Computed values

Q: What does PBEsol+DMFT give for molybdenum(IV) telluride (MoTe2) in P63mc?
A: The electronic heat capacity coefficient γ is 1.659 mJ/(mol K²).

Q: What does r2SCAN meta-GGA give for PdPtAl3 in P3m1?
A: The energy above hull is 1 meV/atom, the cohesive energy is 5.06 eV/atom, the states at Fermi level is 0.17 per eV per atom, the unenhanced Sommerfeld coefficient is 2.05 mJ/(mol K²), the density is 7.98 g/cm³ and the formation energy with spin-orbit coupling is -0.943 eV/atom.

Q: What does PBEsol+DMFT give for Mo2 V1 Zr2 in R-3m (in the Ti2VMo2 lattice)?
A: The electronic heat capacity coefficient γ is 13.955 mJ/(mol K²).

Task: estimate the PBEsol+DMFT result for Na2CuSbS4 in Amm2 (-1.5% biaxial strain in the (001) plane).
Answer: electronic heat capacity coefficient γ 7.816 mJ/(mol K²)

Measurements on Zr (P63/mmc) find a cohesive energy of 6.25 eV per atom (0 K), a Sommerfeld coefficient of 2.77 mJ/(mol K²) (α, A3) and a density of 6.52 g/cm³ (α, hcp, 293 K).
Q: What does r2SCAN meta-GGA give for α-Zr in P63/mmc?
A: The energy above hull is 12 meV/atom, the cohesive energy is 5.68 eV/atom, the states at Fermi level is 0.76 per eV per atom, the unenhanced Sommerfeld coefficient is 1.80 mJ/(mol K²) and the density is 6.45 g/cm³.

Q: What does r2SCAN meta-GGA give for NdNi2B2C in I4/mmm?
A: The energy above hull is 0.0 meV/atom, the states at Fermi level is 0.36 per eV per atom, the unenhanced Sommerfeld coefficient is 5.04 mJ/(mol K²) and the density is 7.25 g/cm³.

Q: What does PBEsol+DMFT give for B1 C1 Rh6 Y2 in Fm-3m?
A: The electronic heat capacity coefficient γ is 20.03 mJ/(mol K²).

Task: estimate the r2SCAN meta-GGA result for Mn3RhSe6 in R3.
Answer: energy above hull 69 meV/atom, cohesive energy 3.70 eV/atom, states at Fermi level 0.26 per eV per atom, unenhanced Sommerfeld coefficient 6.2 mJ/(mol K²) and density 5.99 g/cm³

Q: What does r2SCAN meta-GGA give for Sc3Ti5N8 in R-3m?
A: The vibrational entropy (50 K) is 3 J/(mol K), the vibrational entropy (100 K) is 32 J/(mol K), the vibrational entropy (200 K) is 133 J/(mol K), the vibrational entropy (298 K) is 235 J/(mol K), the vibrational entropy (600 K) is 470 J/(mol K) and the vibrational entropy (1000 K) is 664 J/(mol K).

Q: What does r²SCAN+rVV10 give for Li2CdI4 in I-4?
A: The isochoric heat capacity (50 K) is 89.6 J/(mol K), the isochoric heat capacity (100 K) is 126.0 J/(mol K), the isochoric heat capacity (200 K) is 156.1 J/(mol K), the isochoric heat capacity (298 K) is 165.2 J/(mol K), the isochoric heat capacity (600 K) is 172.2 J/(mol K) and the isochoric heat capacity (1000 K) is 173.6 J/(mol K).

Task: estimate the r²SCAN+rVV10 result for Mg1 P1 S2 Se1 in C2/m.
Answer: isochoric heat capacity (50 K) 23.0 J/(mol K), isochoric heat capacity (100 K) 57.5 J/(mol K), isochoric heat capacity (200 K) 93.0 J/(mol K), isochoric heat capacity (298 K) 107.5 J/(mol K), isochoric heat capacity (600 K) 119.5 J/(mol K) and isochoric heat capacity (1000 K) 123.0 J/(mol K)

Task: estimate the r2SCAN meta-GGA result for filled skutterudite CaRu4As12.
Answer: energy above hull 23 meV/atom, cohesive energy 4.08 eV/atom, states at Fermi level 0.32 per eV per atom, unenhanced Sommerfeld coefficient 12.6 mJ/(mol K²) and density 7.18 g/cm³

Task: estimate the r2SCAN meta-GGA result for V3CoRh2 in Cmmm.
Answer: energy above hull 69 meV/atom, cohesive energy 5.21 eV/atom, states at Fermi level 0.86 per eV per atom, unenhanced Sommerfeld coefficient 12.18 mJ/(mol K²) and density 8.92 g/cm³

Task: estimate the r2SCAN meta-GGA result for Ag4 Ba2 Ga3 Sn1 in P-4m2.
Answer: energy above hull 72 meV/atom, cohesive energy 3.05 eV/atom, states at Fermi level 0.58 per eV per atom, unenhanced Sommerfeld coefficient 13.7 mJ/(mol K²), density 7.07 g/cm³ and formation energy with spin-orbit coupling -0.321 eV/atom

Task: estimate the r2SCAN meta-GGA result for Cu7 Ni5 in C2/m.
Answer: energy above hull 48 meV/atom, cohesive energy 4.16 eV/atom, states at Fermi level 0.70 per eV per atom, unenhanced Sommerfeld coefficient 19.7 mJ/(mol K²) and density 9.31 g/cm³

Q: What does r2SCAN meta-GGA give for Co3 Mn1 Nb2 in R-3m?
A: The energy above hull is 122 meV/atom, the cohesive energy is 5.12 eV/atom, the states at Fermi level is 0.94 per eV per atom, the unenhanced Sommerfeld coefficient is 13.32 mJ/(mol K²) and the density is 8.76 g/cm³.

Q: What does PBEsol+DMFT give for the (11-20) As2 Hf1 Ni2 surface in P-3m1 (3.9 Å slab)?
A: The electronic heat capacity coefficient γ is 18.440 mJ/(mol K²).

Task: estimate the r2SCAN meta-GGA result for Ba1 Pd1 Zn2 in R-3m.
Answer: energy above hull 10 meV/atom, cohesive energy 2.73 eV/atom, states at Fermi level 0.53 per eV per atom, unenhanced Sommerfeld coefficient 5.04 mJ/(mol K²) and density 6.44 g/cm³

Q: What does r²SCAN+rVV10 give for Ba1 F12 V2 in C2?
A: The isochoric heat capacity (50 K) is 81 J/(mol K), the isochoric heat capacity (100 K) is 158 J/(mol K), the isochoric heat capacity (200 K) is 250 J/(mol K), the isochoric heat capacity (298 K) is 298 J/(mol K), the isochoric heat capacity (600 K) is 350 J/(mol K) and the isochoric heat capacity (1000 K) is 364 J/(mol K).

Task: estimate the r2SCAN meta-GGA result for Fe1 Ga1 Mg14 in Amm2.
Answer: energy above hull 88 meV/atom, cohesive energy 1.91 eV/atom, states at Fermi level 0.39 per eV per atom, unenhanced Sommerfeld coefficient 14.7 mJ/(mol K²) and density 2.29 g/cm³

Task: estimate the PBEsol+DMFT result for B4 Mn3 in Immm (-2.4% biaxial strain in (100), no Poisson relaxation).
Answer: electronic heat capacity coefficient γ 54.285 mJ/(mol K²)

Task: estimate the r²SCAN+rVV10 result for Li1 Rb3 Te6 U2 in C2/m.
Answer: energy above hull 12 meV/atom, cohesive energy 3.78 eV/atom, states at Fermi level 0.21 per eV per atom, unenhanced Sommerfeld coefficient 6.0 mJ/(mol K²), density 5.62 g/cm³ and formation energy with spin-orbit coupling -1.200 eV/atom

Q: What does PBEsol+DMFT give for A15 V3Ir in Pm-3n?
A: The electronic heat capacity coefficient γ is 8.164 mJ/(mol K²).

Q: What does PBEsol+DMFT give for Ni1 Se4 Y5 in I4/m (under biaxial strain of +2.4% in the (001) plane)?
A: The electronic heat capacity coefficient γ is 18.12 mJ/(mol K²).